r2SCAN meta-GGA predicts that Zn2SnSiP4 (I-4, No. 82) has a hole effective mass (harmonic mean over directions) of 0.256 mₑ and a frequency of the highest optical mode at Γ in the computed cell of 458.4 cm⁻¹.
HLE17 gives C18H14N2O2Te2 (P21/c) (remark: doubtful) a hole effective mass (harmonic mean over directions) of 3.783 mₑ.
DFT-LDA predicts that C18H14O2Se2 (P-1) (remark: doubtful) has a hole effective mass (harmonic mean over directions) of 1.668 mₑ.